{"compound": "O9Sc5Y", "space_group": "P31m", "method": "r2SCAN+D3(BJ)", "unit cell volume (15 atoms) [Å³]": 169.4}
{"compound": "Sr2ZnIn3", "space_group": "Cm", "method": "PBEsol", "unit cell volume [Å³]": 325.7, "number of atoms in the cell": 12, "volume per atom [Å³]": 27.14}
{"compound": "FIn2", "space_group": "P-3m1", "method": "PBEsol", "unit cell volume (3 atoms) [Å³]": 61.04}
{"compound": "Cu2ZnIn2Se2S3", "space_group": "Cm", "method": "PBEsol", "unit cell volume [Å³]": 433.8, "number of formula units Z": 2, "volume per atom [Å³]": 21.69}
{"compound": "Ge3Ir4MnSr2", "space_group": "P-4m2", "method": "r2SCAN", "unit cell volume (Z = 1) [Å³]": 187.2, "volume per atom [Å³]": 18.72}
{"compound": "CrMn2O6V", "space_group": "P2_1/m", "method": "PBE+U", "unit cell volume (20 atoms) [Å³]": 207.2}
{"compound": "BaTiO3", "space_group": "R-3", "method": "rigid-ion Morse (force field)", "unit cell volume (hexagonal axes, Z = 6) [Å³]": 447.2}
{"compound": "AlInTe3", "space_group": "C2/m", "method": "BEEF-vdW", "unit cell volume (Z = 4) [Å³]": 738.0}
{"compound": "CdZr2NiIn", "space_group": "Cmmm", "method": "PBE", "unit cell volume (Z = 4) [Å³]": 397.3}
{"compound": "FeIn3Ir4O14", "space_group": "R-3m", "method": "r2SCAN", "remark": "doubtful", "unit cell volume (hexagonal axes) [Å³]": 738.1, "number of atoms in the cell": 66}
{"compound": "Al2LuO6Y", "space_group": "R32", "method": "PBE", "unit cell volume (hexagonal axes, Z = 3) [Å³]": 306.1, "volume per atom [Å³]": 10.20}
{"compound": "AuCu3Sn4", "space_group": "P-3m1", "method": "r2SCAN", "unit cell volume (8 atoms) [Å³]": 157.2}
{"compound": "SiSeBr", "space_group": "P2/m", "method": "r2SCAN+rVV10", "unit cell volume [Å³]": 172.0, "number of atoms in the cell": 6, "volume per atom [Å³]": 28.67}
{"compound": "VO (vanadium monoxide)", "space_group": "R-3m", "method": "LDA+SOC", "unit cell volume (hexagonal axes, 6 atoms) [Å³]": 49.70, "volume per atom [Å³]": 8.283}
{"compound": "TiCo6Ge4Si2", "space_group": "P-6m2", "method": "AM05", "unit cell volume (13 atoms) [Å³]": 156.8}
{"compound": "NO2YZr", "space_group": "I2_12_12_1", "method": "HSE06", "unit cell volume (Z = 4) [Å³]": 264.3}
{"compound": "AmLi6O6", "space_group": "R-3m", "method": "r2SCAN", "unit cell volume (hexagonal axes) [Å³]": 438.4, "number of formula units Z": 3}
{"compound": "SnSb", "space_group": "P-6m2", "method": "MACE-MPA-0 (machine-learned potential)", "unit cell volume [Å³]": 54.78, "number of formula units Z": 1, "volume per atom [Å³]": 27.39}
{"compound": "CaCoO6Si2 pyroxene", "method": "PBE+U", "unit cell volume [Å³]": 458.8, "number of formula units Z": 4, "volume per atom [Å³]": 11.47}
{"compound": "F7SrTa", "space_group": "P2_1/m", "method": "PBEsol", "unit cell volume [Å³]": 236.0, "number of formula units Z": 2}
{"compound": "BaGaGeF", "space_group": "P4/nmm", "method": "HSE06", "unit cell volume (Z = 2) [Å³]": 178.8, "volume per atom [Å³]": 22.34}
{"compound": "Ag2CdSe4Sn", "space_group": "Pm", "method": "r2SCAN+rVV10", "unit cell volume [Å³]": 221.6, "number of atoms in the cell": 8}
{"compound": "InBSb2", "space_group": "R3m", "method": "PW91", "unit cell volume (hexagonal axes, Z = 3) [Å³]": 328.2}
{"compound": "Y2SiSe", "space_group": "I41/amd", "method": "r2SCAN", "unit cell volume (16 atoms) [Å³]": 395.4}